DFT results

With PBEsol, we obtain for D022 VAl3 (space group I4/mmm) a unit-cell volume of 115.3 Å³ and a number of atoms in the cell of 8. With r²SCAN+rVV10, we obtain for SrHgAl2Br8 (space group R-3) a unit-cell volume (hexagonal axes, Z = 3) of 1188 Å³ and a volume per atom of 32.99 Å³. Calculations on Sr3Al2F12 (space group Ia-3d) with r²SCAN yield a unit-cell volume (136 atoms) of 1972 Å³. With r²SCAN+rVV10, we obtain for Cd2TeI2 (space group I-4m2) a unit-cell volume of 386.1 Å³ and a number of atoms in the cell of 10.